1. ZrGeO4 (space group Cmmm): r²SCAN formation energy -2.7 eV per atom
2. Ag2CdSnTe4 (space group I-42m), (001) surface: the study of adsorption in HSE06 (starting from r2SCAN+rVV10's structures) adsorption energy of O by HSE06 2.03 eV, adsorption energy of S by HSE06 1.00 eV, adsorption energy of O less that of S by HSE06 1.03 eV
3. AgScHfS4 (space group Imma): r2SCAN + SOC (remark: The undoped crystal's own electrons and holes change the coefficient by 10 μV/K or more up to 10¹⁸ per cm³ at 900 K, and the second set's often at heavier doping and lower temperature too. Those values hang on the gap, and on giving electrons and holes the same relaxation time. r2SCAN usually makes a gap too narrow. HSE06 gives these bands a gap of 1.55 eV) undoped Seebeck coefficient (a, 600 K) -80 μV/K, undoped Seebeck coefficient (a, 900 K) -96 μV/K, undoped Seebeck coefficient (b, 600 K) -397 μV/K, undoped Seebeck coefficient (b, 900 K) -174 μV/K, undoped Seebeck coefficient (c, 600 K) 111 μV/K, undoped Seebeck coefficient (c, 900 K) 85 μV/K
4. Ag3FrF6 (space group P1, no. 1): r²SCAN energy above hull 44 meV/atom, density 6.30 g/cm³, formation energy with spin-orbit coupling -1.613 eV/atom